Computed values

Formula, Symmetry, System, Theory, Full width at half-maximum (FWHM) of the defect-related PL band at 300 K [eV], HR factor of the defect
Li3PaS4, P2/c, Th on Pa's site, "the study of a defect (r²SCAN, along one configuration coordinate)", 0.49, 21.6